We ran HSE06 on a chemically disordered alloy of Ga₀.₆₂₅In₀.₃₇₅Se (P6₃/mmc) and found that its energy gap E_g (VBM → CB at M) is 1.74 eV.